Calculated properties

According to r2SCAN+rVV10, yttrium sesquitelluride (Y2Te3) (space group Fddd, No. 70) has a S_vib(50 K) of 34.5 J/(mol K), a S_vib(100 K) of 90.5 J/(mol K), a S_vib(200 K) of 167.0 J/(mol K), a S_vib(298 K) of 214.5 J/(mol K), a S_vib(600 K) of 300.5 J/(mol K) and a S_vib(1000 K) of 364.0 J/(mol K). According to DFT (r2SCAN), FeRh2Ir (space group I4/mmm) has an energy above the convex hull of 20 meV atom⁻¹, a cohesive energy of 5.78 eV/atom, a N(EF) of 0.55 per eV per atom, a Sommerfeld parameter γ from the bare DOS at EF of 5.20 mJ/(mol K²), a density of 13.92 g/cm3 and a heat of formation with spin-orbit effects included of -0.116 eV/atom. At the PET-OMAD-S (machine-learned potential) level, CdSiPAs (space group I212121) shows a lowest optical-branch frequency at the BZ center (negative for an imaginary mode) of 49.29 cm⁻¹, a coefficient of linear expansion at 300 K averaged over the three principal axes of 5.971 ppm/K, a Grüneisen parameter at 300 K of 0.786, a heat capacity Cp at 300 K of 88.80 J/(mol K) and an entropy at 298.15 K of 122.52 J/(mol K). According to r2SCAN+rVV10, NbS2Br2 (space group C2/m, No. 12) has a S_vib(50 K) of 18.0 J/(mol K), a S_vib(100 K) of 53.5 J/(mol K), a S_vib(200 K) of 113.0 J/(mol K), a S_vib(298 K) of 155.5 J/(mol K), a S_vib(600 K) of 237.5 J/(mol K) and a S_vib(1000 K) of 300.0 J/(mol K). According to DFT (r2SCAN), the Y-Ni-Cu compound YNi2Cu (space group R-3m, No. 166) has an energy above the convex hull of 4 meV atom⁻¹, a cohesive energy of 4.65 eV/atom, a N(EF) of 0.51 per eV per atom, a Sommerfeld parameter γ from the bare DOS at EF of 4.76 mJ/(mol K²) and a density of 7.73 g/cm3. According to DFT (r2SCAN), the Ba-La-Ir compound BaLa3Ir (space group C2/m, No. 12) has an energy above the convex hull of 58 meV atom⁻¹, a cohesive energy of 4.56 eV/atom, a N(EF) of 0.85 per eV per atom, a Sommerfeld parameter γ from the bare DOS at EF of 10.05 mJ/(mol K²), a density of 6.11 g/cm3 and a heat of formation with spin-orbit effects included of -0.356 eV/atom. At the DFT (r2SCAN) level, Ti5Ta (space group P-62m) shows an energy above the convex hull of 73 meV atom⁻¹, a cohesive energy of 5.16 eV/atom, a N(EF) of 1.36 per eV per atom, a Sommerfeld parameter γ from the bare DOS at EF of 19.20 mJ/(mol K²), a density of 6.65 g/cm3 and a heat of formation with spin-orbit effects included of 0.068 eV/atom. At the DFT-PBEsol level, magnesium carbodiimide (MgCN2) (space group R-3m, No. 166) shows an entropy at 298.15 K of 56.84 J/(mol K). At the DFT (r2SCAN) level, yttrium cyanamide (Y2(CN2)3) (space group C2/m, No. 12) shows a S_vib(50 K) of 9 J/(mol K), a S_vib(100 K) of 41 J/(mol K), a S_vib(200 K) of 117 J/(mol K), a S_vib(298 K) of 180 J/(mol K), a S_vib(600 K) of 322 J/(mol K) and a S_vib(1000 K) of 444 J/(mol K). According to DFT (r2SCAN), barium tungsten oxide (Ba2WO5) (space group Pnma, No. 62) has a Cv (T = 50 K) of 46.4 J/(mol K), a Cv (T = 100 K) of 88.8 J/(mol K), a Cv (T = 200 K) of 136.8 J/(mol K), a Cv (T = 298 K) of 161.6 J/(mol K), a Cv (T = 600 K) of 187.2 J/(mol K) and a Cv (T = 1000 K) of 195.2 J/(mol K). According to PBEsol+DMFT, the Ni-In-Sn compound Ni2InSn (space group P6_3/mmc, No. 194) has an electronic specific-heat coefficient γ of 3.852 mJ/(mol K²). At the DFT (r2SCAN) level, Cr2Mn4Al3C3 (space group C2/c) shows an energy above the convex hull of 13 meV atom⁻¹, a cohesive energy of 4.63 eV/atom, a N(EF) of 0.36 per eV per atom, a Sommerfeld parameter γ from the bare DOS at EF of 10.1 mJ/(mol K²) and a density of 5.19 g/cm3.